First-principles data

formula, symmetry, case, theory, remark, result
KGdGeS₄, "P2₁, #4", at 300 K, r2SCAN+rVV10, -, frequency below which heat is carried (50%) 33 cm-1; frequency below which heat is carried (90%) 89 cm-1
HfGe, Cmcm, -, r2SCAN meta-GGA, -, "density of states within about 0.2 eV of the Fermi level 0.321 states/eV per atom; Drude plasma energy (mean over directions) 3.786 eV; resistivity times mean free path, ρλ (mean over directions) 21.04 10⁻¹⁶ Ω m²; energy relative to the Fm-3m structure 16.12 meV/atom"
HfNb₂Au, "P4mm, #99", -, r2SCAN meta-GGA, -, states at the Fermi level 0.83 per eV per atom
Rb₄La₃CeSe₈, "R3̄m, #166", -, r2SCAN+rVV10 shifted to the HSE06 gap, -, refractive index at 589 nm (across c) 2.16; refractive index at 589 nm (along c) 2.05
amorphous As33Sb26Se41, -, -, r2SCAN+rVV10, a learned potential made the glass; this method failed its lab check; its conductivities tend to be low, Allen-Feldman thermal conductivity (600 K) 0.157 W/(m K)
CaCoRuP₂, "I4̄m2, #119", -, r2SCAN meta-GGA, -, field gradient Vzz (P) -0.92 ×10²¹ V/m²; field gradient's asymmetry (P) 0.12
Zr4MnNiP2, Pm, -, r2SCAN meta-GGA, -, "electrons per atom (filled shells, Zr 4d) 3.2; band centre from the Fermi level (filled shells, Zr 4d) -1.98 eV; electrons per atom (filled shells, Mn 3d) 5.7; band centre from the Fermi level (filled shells, Mn 3d) -2.49 eV; electrons per atom (filled shells, Ni 3d) 8.8; band centre from the Fermi level (filled shells, Ni 3d) -2.25 eV"
ScAs₃O₉, "Cc, #9", at 300 K, r2SCAN meta-GGA, -, lattice thermal conductivity (a) 2.0 W/(m K); lattice thermal conductivity (b) 2.0 W/(m K); lattice thermal conductivity (c) 1.8 W/(m K)
GdHBrCl, "P3̄m1, #164", -, r2SCAN+rVV10, -, mean Bader charge (Gd) 1.95 e; mean Bader charge (H) -0.60 e; mean Bader charge (Br) -0.64 e; mean Bader charge (Cl) -0.70 e
amorphous Zr60Hf25Al15 oxide, -, -, r2SCAN+rVV10, a learned potential made the glass, Cahill-Pohl minimum thermal conductivity at 300 K 1.1 W/(m K); Cahill-Pohl minimum thermal conductivity at high temperature 1.2 W/(m K); longitudinal speed of sound 5.72 km/s; transverse speed of sound 3.01 km/s
HfTiNb, "P3̄m1, #164", -, r2SCAN meta-GGA, -, theoretical band gap 0.00 eV
Ac₃O₄I, "P4/mmm, #123", -, r2SCAN meta-GGA, -, electron density of states mass 0.44 m_e; effective density of conduction states at 300 K 7.3e+18 per cm³; distance to the next conduction band 1.27 eV; hole mass 2.1 m_e; hole density of states mass 8.4 m_e; effective density of valence states at 300 K 6.1e+20 per cm³
Mo0.25W0.75Se2 on PtSTe, -, -, r2SCAN+rVV10 with HSE06 band edges, this method failed a lab check: barrier for holes, hole barrier from the lower sheet into the upper 0.319 eV
Cd₄Te₃Se, "Pmm2, #25", electrons in the conduction band, HSE06 + spin-orbit coupling, -, Seebeck coefficient at 600 K (doping 1e+18 per cm³) -295 μV/K; Seebeck coefficient at 600 K (doping 1e+19 per cm³) -126 μV/K
Y₃ScO₆, "R3̄, #148", "Zr-on-Sc substitution, site 3b at 0 0 0.5", HSE06 hybrid DFT, -, transition level above valence band (-2/-3) 6.16 eV; transition level below conduction band (-2/-3) 0.02 eV
columbite-type MgV₂O₆, -, interstitial vanadium, r2SCAN with HSE06 band edges, further charges may be stable, transition level above valence band (+1/0) 2.52 eV; transition level below conduction band (+1/0) 1.04 eV
Gd₆NpO₁₂, "R3̄, #148", 237Np Mössbauer spectroscopy, r2SCAN meta-GGA, -, isomer shift against NpAl2 (Np) -61 mm/s
SiO₂-GeO₂-ZnO-TiO₂ glass (molar ratio 56:25:12:7), -, -, r2SCAN+rVV10, a learned potential made the glass, harmonic heat capacity (500 K) 0.779 J/(g K); harmonic heat capacity (600 K) 0.823 J/(g K)
chalcopyrite-type CuPN₂, -, +1.6% biaxial strain in the (100) plane, r2SCAN meta-GGA, -, volume 9.7 Å³ per atom
Na₃La₂NpTe₆, "C2/m, #12", -, r2SCAN+rVV10, -, electron mass (along b) 0.53 m_e; electron mass (at 18° from a) 0.55 m_e; electron mass (at 18° from the normal to the ab plane) 0.61 m_e
RbCaTaS₄, "P2₁/m, #11", -, r2SCAN+rVV10, -, energy above hull 32 meV/atom; cohesive energy 5.01 eV/atom; density 3.68 g/cm³; formation energy with spin-orbit coupling -1.627 eV/atom
ZrRuFeSn(110) surface, "F4̄3m, #216", 11.1 Å film, DFT (PBEsol), -, surface energy 2.06 J/m²
InCuSb, F-43m, on the lattice of AgCuSb, DFT (PBEsol), -, resistivity at 300 K 7.0 μΩ cm
MgMnIr2, P4/mmm, -, r2SCAN meta-GGA, -, mean Bader charge (Mg) 1.62 e; mean Bader charge (Mn) 0.91 e; mean Bader charge (Ir) -1.27 e
La₂HfRh₃As₄, "P4̄m2, #115", -, r2SCAN meta-GGA, -, interband ε2 (0.5 eV) 44; interband ε2 (0.75 eV) 26; interband ε2 (1 eV) 20; interband ε2 (1.25 eV) 19; interband ε2 (1.5 eV) 15; interband ε2 (2 eV) 16
thortveitite (Sc2Si2O7), C2/m, "Cl on O's site, site 2c at 0 0 0.5, in the growth that favours it most", r2SCAN with HSE06 band edges, -, formation energy with Fermi level at valence band top (charge +1) -1.90 eV; formation energy with Fermi level at valence band top (charge 0) 3.61 eV; formation energy with Fermi level at valence band top (charge -1) 9.68 eV
AgHg₂NpO₆, "P1̄, #2", -, r2SCAN+rVV10, -, energy above hull 59 meV/atom; cohesive energy 4.02 eV/atom; density 9.43 g/cm³; formation energy with spin-orbit coupling -1.384 eV/atom
Li₄AuBr₅, "R3m, #160", -, DFT (PBEsol), -, theoretical band gap 1.09 eV
HfNF, "P2₁/c, #14", -, r2SCAN meta-GGA, -, net moment 0.00 μB per atom
Y₂ScGa₉, "P4/mmm, #123", -, r2SCAN meta-GGA, -, permittivity at 633 nm (ε1) -12; permittivity at 633 nm (ε2) 36
MgSiP₂O₈, "C2/m, #12", -, WC, -, theoretical band gap 4.88 eV
RbTl2ReF8, P2/m, -, r2SCAN meta-GGA, -, theoretical band gap 0.50 eV